| Crystal | Symmetry | Method | Total magnetic moment per atom [Bohr magnetons per atom] |
|---|---|---|---|
| chromium rhenium oxide CrReO$_{4}$ | #12 | r²SCAN+U | 0.00 |
| nickel iridium selenide Ni$_{2}$IrSe$_{4}$ | #74 | r2SCAN meta-GGA | 0.02 |